* Ba3SSe2 (Immm): DFT (r2SCAN) cell volume (Z = 2) 425.7 Å³, volume per atom 35.47 Å³
* Tl3La2NpTe6 (C2/m, No. 12): r2SCAN+rVV10 cell volume (Z = 2) 883.2 Å³